Crystal & Symmetry & Theory & Result \\
\hline
CdZn3O4 & Amm2 & PET-OMAD-S (machine-learned potential) & volume of the unit cell 204.7 Å³; number of formula units Z 2 \\
Sc6AsS3 & P21/m, monoclinic & DFT-r2SCAN & cell volume V (Z = 2) 393.4 Å³ \\